Computed values

With rigid-ion Morse (force field), we obtain for orthorhombic barium calcium titanium oxide (BaCa2Ti3O9) in Cmmm (ε_biax = +0.5% in the (100) plane) a volume of 12.0 Å³/atom.

Calculations on hexagonal MoTe2 with r²SCAN+D4 yield an energy of exfoliation of 19.8 meV Å⁻².

With r2SCAN, we obtain for AlTaO4 in I41md a formation energy from the elements of -3.17 eV atom⁻¹.

With PBEsol, we obtain for rhombohedral rubidium bismuth sulfide (RbBiS2) in R-3m a ρ_calc of 5.311 g/cm³, a mean nearest-neighbor separation of 2.951 angstrom, a unit-cell parameter a of 4.120 angstrom, a c of 22.88 angstrom and an average Rb-site bond length (6 nearest neighbors) of 3.282 angstrom.

With GLLB-SC, we obtain for antifluorite Li2S (ε_biax = +2.4% in the (111) plane) a calculated direct gap E_g,dir of 6.754 eV.

Calculations on hexagonal cobalt oxide (CoO) in P6_3/mmc (element: Co) with PBEsol+U+V yield a mean Hubbard parameter U from linear-response calculations of 6.94 eV, a metal–ligand Hubbard ⟨V⟩ (LR) of 0.62 eV and a d-projected weight at the valence-band maximum (VBM) within PBEsol+U+V of 23 %.

With r²SCAN+D4, we obtain for monoclinic WOBr2Cl2 in C2/m a ρ_calc of 4.78 g/cm³ and an energy above the convex hull of competing phases of 12 meV atom⁻¹.

Calculations on tetragonal potassium copper titanium sulfide (K2Cu2TiS4) in P4_2/nnm with PBE yield a ρ_calc of 3.12 g/cm³, an energy above the convex hull of competing phases of -70 meV atom⁻¹ and a cohesive energy (E_coh) of 4.00 eV atom⁻¹.